DFT results

ordered Sn₀.₄Ge₀.₆ [R3m]
functional: PET-OMat-S (machine-learned potential)
cell volume V (hexagonal axes): 864.9 Å³
number of atoms in the cell: 30

Pt-Cu-Al compound Pt₃CuAl₂ [P3m1]
functional: WC
cell volume V: 87.86 Å³
number of atoms in the cell: 6
volume per atom: 14.64 Å³